DFT results

- Eu$_2$BiVO$_6$ in Cmc2$_1$, No. 36: r²SCAN net magnetic moment 14.0 μB/formula unit
- BiO(NO3) in Aem2: vdW-DF-cx total magnetic moment per formula unit 0.00 μB
- MnCoNiZn in F-43m: LDA+SOC magnetic moment 4.09 μB/formula unit
- Ti$_3$VO$_6$ in Pm, No. 6: SCAN net magnetic moment 0.37 μB/formula unit
- MnPdPt2Ni4 in Pmm2: TPSS (remark: another spin order may be lower) net magnetic moment 7.30 μB/formula unit
- V2OF8 in P2/c: HSE magnetic moment 0.00 μB/formula unit
- CaNiSi$_3$ in I4mm, No. 107: r²SCAN magnetic moment 0.00 μB per formula unit
- SmOsGe$_3$ in I4mm, No. 107: HSE (remark: another spin order may be lower) magnetic moment 5.65 μB/formula unit